Computed values

## In1 Li1 Te4 Zn2 [I-42m]
HSE06 hybrid DFT results
calculated direct band gap: 2.26 eV
calculated energy gap including spin-orbit interaction: 1.95 eV
calculated lowest direct bandgap including spin-orbit interaction: 1.95 eV

## Lu1 N7 Si4 Sr1 [P6₃mc]
r2SCAN meta-GGA results
calculated direct band gap: 3.74 eV

## Au1 Cu1 Na4 P2 [C2/m]
HSE06 hybrid DFT results
calculated direct band gap: 1.14 eV
calculated energy gap including spin-orbit interaction: 0.99 eV
calculated lowest direct bandgap including spin-orbit interaction: 1.10 eV

## Cs3 Nb1 Po1 S3 [R3m]
HSE06 hybrid DFT results
calculated direct band gap: 2.97 eV
calculated energy gap including spin-orbit interaction: 2.40 eV
calculated lowest direct bandgap including spin-orbit interaction: 2.49 eV

## Pu2 Rb3 Sc1 Te6 [C2/m]
HSE06 hybrid DFT results
calculated direct band gap: 1.92 eV

## C₃₀H₁₈F₄ [P-1]
HSE06 hybrid DFT results
calculated direct band gap: 2.22 eV
calculated energy gap including spin-orbit interaction: 2.04 eV

## Ag2 Be1 Se4 Sn1 [I-4]
HSE06 hybrid DFT results
calculated direct band gap: 1.43 eV

## pyrochlore Y₂Os₂O₇
HSE06 hybrid DFT results
calculated direct band gap: 1.53 eV
mass density: 8.48 g/cm3

## Br1 Cr1 O1 [Pmmn]
HSE06 hybrid DFT results
calculated direct band gap: 3.00 eV

## O11 Si4 V2 [P-1]
HSE06 hybrid DFT results
calculated direct band gap: 3.32 eV

## KNd(SO4)2 [P-1]
HSE06 hybrid DFT results
remark: 4f levels left out
calculated direct band gap: 7.55 eV

## Ba3 Ir2 O9 Sc1 [P-3m1]
HSE06 hybrid DFT results
calculated direct band gap: 0.59 eV